Computed values

hybrid DFT (HSE06) gives Cu2ZnSiSTe3 [Cm] a volume of the unit cell (Z = 2) of 392.3 Å³.
DFT-PBEsol predicts that LiAg6In [Fm-3m] has a cell volume (Z = 4) of 541.8 Å³.
WC gives Ga5P3Sb2 [R3m] a unit cell volume (hexagonal axes) of 715.3 Å³ and a number of atoms in the cell of 30.
sX-LDA predicts that CuSnSb [F-43m] has a unit cell volume of 273.6 Å³ and a number of atoms in the cell of 12.
hybrid DFT (HSE06) gives Ca4N2BrI [R-3m] a volume of the conventional unit cell (hexagonal axes) of 518.6 Å³ and a number of atoms in the cell of 24.
hybrid DFT (HSE06) gives Pb4SeTe3 [Cmmm] a volume of the unit cell of 532.4 Å³, a number of formula units Z of 2 and a volume per atom of 33.28 Å³.
HSEsol predicts that Lu2O2IBr [Pmma] has a volume of the conventional unit cell of 264.4 Å³ and a number of formula units Z of 2.
PET-OMat-S (machine-learned potential) gives C16 Zr2Fe a unit cell volume (Z = 4) of 224.7 Å³.
DFT (r2SCAN) gives Sc5Ni3 [P4/mmm] a unit cell volume (8 atoms) of 146.0 Å³ and a volume per atom of 18.25 Å³.
DFT-PBE gives NbN [Fm-3m] a volume of the conventional unit cell of 85.78 Å³ and a number of atoms in the cell of 8.
r²SCAN+U predicts that Sr2NiIrO6 [I4/m] has a unit cell volume of 243.4 Å³, a number of atoms in the cell of 20 and a volume per atom of 12.17 Å³.
PET-OMat-S (machine-learned potential) gives In4GaP5 [Imm2] a unit-cell volume (20 atoms) of 504.7 Å³ and a volume per atom of 25.24 Å³.
PBE+D3(BJ) gives bismuth scandium oxide (BiScO3) [Pmm2] a conventional cell volume of 73.99 Å³ and a number of atoms in the cell of 5.
rev-vdW-DF2 gives Al2Si2TeSe [P2/m] a unit cell volume of 306.1 Å³ and a number of formula units Z of 2.
PET-OMAD-S (machine-learned potential) gives Hf3VAlSi3 [Pm] a unit-cell volume of 130.1 Å³ and a number of atoms in the cell of 8.
PBE+U gives Ag4Fe2O5 [Fddd] a unit cell volume of 1217 Å³ and a number of atoms in the cell of 88.
r²SCAN+rVV10 gives LiPb4GdTh6Cl36 [P3] a volume of the conventional unit cell (Z = 1) of 1447 Å³ and a volume per atom of 30.14 Å³.
hybrid DFT (HSE06) gives Na4Bi2O5 [P-1] a volume of the conventional unit cell (22 atoms) of 350.9 Å³.
MACE-MPA-0 (machine-learned potential) predicts that CuNi7 [Fm-3m] has a unit cell volume (Z = 4) of 352.8 Å³.
DFT-PBEsol gives In3N2As [P3m1] a unit-cell volume of 228.1 Å³ and a number of atoms in the cell of 12.
DFT (r2SCAN) gives YCoGe2 [Cmcm] a volume of the conventional unit cell of 280.2 Å³ and a number of atoms in the cell of 16.
hybrid DFT (HSE06) gives lithium ditungstate (Li2W2O7) [P-1] a unit-cell volume (Z = 2) of 273.9 Å³.
Tersoff (force field) gives Si5C3 [I-42m] a unit cell volume of 199.4 Å³ and a number of formula units Z of 2.
optB88-vdW gives 3R-niobium(IV) sulfide a unit-cell volume (hexagonal axes, Z = 3) of 176.1 Å³.